First-principles data

Ba<sub>2</sub>Mg<sub>3</sub>O<sub>5</sub> (barium magnesium oxide) (C2/m) / r²SCAN / volume of the conventional unit cell (Z = 4) 557.6 Å³ / volume per atom 13.94 Å³